Crystal  Space group  Case  Theory  Result
Sr4AlNbO8  P21/c  (001) surface, ending in AlO over O, from the bulk band edges  HSE  VBM depth below vacuum 5.62 eV
InWTi2  P4/mmm, no. 123  -  r²SCAN  mass per unit volume 9.41 g/cc; ΔE vs. competing phases -32 meV/atom; crystal binding energy relative to isolated atoms 5.15 eV atom⁻¹; density of states at the Fermi energy 0.60 per eV per atom